tetragonal carbon diselenide (space group P4₂/mnm, no. 136) was studied in optPBE-vdW, where its volume of the conventional unit cell (6 atoms) equals 199.2 Å³ and its volume per atom equals 33.19 Å³. tetragonal Pb₃Zr₂O₇ (space group I4/mmm, no. 139) was studied in revPBE, where its unit cell volume equals 378.1 Å³ and its number of formula units Z equals 2. monoclinic NbNO₂F₆ (space group C2/m, no. 12) was studied in rev-vdW-DF2, where its cell volume (Z = 2) equals 275.9 Å³. Sc4SiSe3 (space group P2/c) was studied in r2SCAN meta-GGA, where its cell volume V equals 328.5 Å³ and its number of formula units Z equals 2. Within r2SCAN meta-GGA, farringtonite (magnesium phosphate) is found to have a volume of the unit cell of 318.0 Å³ and a number of formula units Z of 2. orthorhombic lithium nitride (space group Cmcm, no. 63) was studied in DFT (PBEsol), where its cell volume equals 134.8 Å³ and its number of atoms in the cell equals 16. Within DFT (PBEsol), tetragonal Au₈Pb₃Ge (space group P4̄m2, no. 115) is found to have a cell volume V of 245.9 Å³ and a number of atoms in the cell of 12. PbHfN2 (space group P4/nmm) was studied in HSE06 hybrid DFT, where its unit-cell volume (8 atoms) equals 127.6 Å³. tetragonal PtAl₅ (space group P4/mmm, no. 123) was studied in DFT (PBE), where its volume of the conventional unit cell equals 95.66 Å³, its number of formula units Z equals 1 and its volume per atom equals 15.94 Å³. HgIn4P4Se (space group R3m) was studied in DFT (PBEsol), where its unit cell volume (hexagonal axes, 30 atoms) equals 779.5 Å³ and its volume per atom equals 25.98 Å³. trigonal HgTa₃Te₆ (space group P3̄m1, no. 164) was studied in r2SCAN+rVV10, where its cell volume V (10 atoms) equals 278.2 Å³ and its volume per atom equals 27.82 Å³. Within DFT (PBE), antiperovskite Sc₃InN (space group Pm3̄m, no. 221) is found to have a volume of the conventional unit cell (5 atoms) of 89.32 Å³.